DFT results

With PBEsol+D3(BJ), we obtain for rhombohedral ordered Al0.5Ga0.5F3 (R-3, rhombohedral) a ΔH_mix relative to AlF3 (R-3c) and GaF3 (R-3c) of 11.95 meV/atom.